Calculated properties

Co1 H6 K1 Zn1 (P312, No. 149) / HSEsol / theoretical smallest direct gap: 4.007 eV / hole mass (harmonic mean over directions): 0.690 m_e
ordered Sr₀.₅Ca₀.₅F₂ (P4/mmm, No. 123) / r2SCAN+U, scaled to measurement / energy of Mn²⁺'s emission from r2SCAN+U: 2.37 eV
Hf1 Si3 (Cmcm, No. 63) / DFT (r2SCAN) / magnetic moment: 0.00 μB per atom
O8 Pt3 Sr2 (C2/m, No. 12) / DFT (r2SCAN) / mean Bader basin volume (Sr): 17.9 Å³ / mean Bader basin volume (Pt): 13.4 Å³ / mean Bader basin volume (O): 13.5 Å³